Calculated properties

orthorhombic RbUReO₆ in Imm2
functional: r²SCAN+U shifted to the HSE06 gap
long-wavelength limit of the optical refractive index n∞: 3.38
optical permittivity ε_opt: 11.4
long-wavelength Δn: 2.322
589 nm birefringence: 2.164
direct absorption edge (α = 1 μm⁻¹): 1.02 eV